Within r²SCAN, Ta₄GaP in P4/mcc is found to have a K0 of 218 GPa.

Within r²SCAN+rVV10, Ba₂La₅MgGa₁₂ in R-3m is found to have a K0 of 50 GPa.

Within r²SCAN+rVV10, SrLaAuTe₃ in Cmcm is found to have a K0 of 40 GPa.

Pb₃CdSn₂S₆ in C2/m was studied in SevenNet-l3i5 (machine-learned potential), where its K0 equals 26 GPa.

Within r²SCAN, Y₄MgPdZn₂ in R-3m is found to have a K0 of 64 GPa.

Within r²SCAN+U+rVV10, FeSb₂F₈ in P-1 is found to have a K0 of 36 GPa.

FeCo₇ in Fmmm was studied in r²SCAN, where its K0 equals 207 GPa.

Rb4PbO4 in P-1 was studied in r²SCAN, where its K0 equals 32 GPa.

Within GGA-PBEsol, MoNiGe in P-6m2 is found to have a K0 of 226 GPa.

PuSi in Pnma was studied in r²SCAN (remark: doubtful), where its K0 equals 78 GPa.

Within r²SCAN, LiTi₃N₄ in Cmmm is found to have a K0 of 243 GPa.

Ga₄AlP₃NSb in Cm was studied in PET-MAD-S 1.6 (machine-learned potential), where its K0 equals 81 GPa.